DFT results

## Mn2CaN2 (I4/mmm)
r2SCAN results
cell volume V (Z = 2): 125.3 Å³